Calculated properties

compound & symmetry & functional & remark & result \\
\hline
Y4RuIr & P21/c & r2SCAN & - & cell volume V 316.1 Å³; number of formula units Z 2 \\
MnAs4O7 & P1, triclinic & r2SCAN+U & - & cell volume V (Z = 2) 388.1 Å³ \\
MoSSe & P63mc & GFN1-xTB (tight binding) & doubtful: it relaxed to a cell whose proportions differ from the given one's by over 8% & cell volume V (Z = 2) 113.4 Å³; volume per atom 18.91 Å³ \\
Sm4Ag3Zn & P4/mmm, tetragonal & r2SCAN & - & cell volume V (Z = 1) 197.4 Å³; volume per atom 24.67 Å³ \\
Mg2Cd2SeS3 & P1, triclinic & r2SCAN & - & cell volume V 191.5 Å³; number of formula units Z 1 \\
AuGaS2 & I-42d, tetragonal & r2SCAN & - & cell volume V 338.4 Å³; number of formula units Z 4 \\
KTaS2 & R-3m, rhombohedral & r2SCAN & - & cell volume V (hexagonal axes, Z = 3) 244.7 Å³; volume per atom 20.39 Å³ \\
L12 FePd3 & - & PBEsol & - & cell volume V (Z = 1) 55.97 Å³; volume per atom 13.99 Å³ \\
LaCd4 & I4/mmm & r2SCAN & - & cell volume V (Z = 2) 246.9 Å³ \\
Ti5CuNi2 & I4/mmm, tetragonal & EAM (force field) & - & cell volume V (Z = 2) 244.7 Å³ \\
Pb3Hg2Te5 & R-3m, rhombohedral & PET-OMat-S (machine-learned potential) & - & cell volume V (hexagonal axes) 987.0 Å³; number of formula units Z 3 \\
CuAgGeSeTe2 & P2_1, monoclinic & PBEsol & - & cell volume V (Z = 2) 316.1 Å³ \\
CsGeSbI6 & P312 & HSE06 & - & cell volume V (9 atoms) 458.7 Å³; volume per atom 50.96 Å³ \\
HfIrRhSn & I-4m2, tetragonal & r2SCAN & - & cell volume V 134.3 Å³; number of atoms in the cell 8 \\
Be4Zn6Se3STe6 & Pm & PET-MAD-S 1.6 (machine-learned potential) & - & cell volume V 471.2 Å³; number of formula units Z 1 \\
In3GaAs4 & Amm2, orthorhombic & PET-OMAD-S (machine-learned potential) & - & cell volume V 454.2 Å³; number of formula units Z 2 \\
elemental fluorine & Cmce, orthorhombic & r2SCAN+D3(BJ) & - & cell volume V 111.0 Å³; number of atoms in the cell 8 \\
SiO2 & P6222 & r2SCAN+D4 & - & cell volume V 122.7 Å³; number of formula units Z 3; volume per atom 13.64 Å³ \\
tetragonal AGS & - & PBEsol & - & cell volume V 335.3 Å³; number of formula units Z 4 \\
Mn3B4 & Immm, orthorhombic & PBE+D3 & - & cell volume V (14 atoms) 108.5 Å³ \\
NiAl4 & I4/mmm & PBEsol & - & cell volume V (Z = 2) 144.5 Å³ \\
NaPbCoH6 & Cm & PBEsol & - & cell volume V (18 atoms) 182.1 Å³ \\
HfGaGe & Cmcm, orthorhombic & r2SCAN+rVV10 & - & cell volume V 209.5 Å³; number of atoms in the cell 12 \\
LaTiN2 & P4/nmm, tetragonal & r2SCAN & - & cell volume V 114.9 Å³; number of atoms in the cell 8 \\